BiInTe3 (P21/m), freestanding sheet, 2 layers by HSE06+D3 => cleavage energy E_cl 0.15 J/m2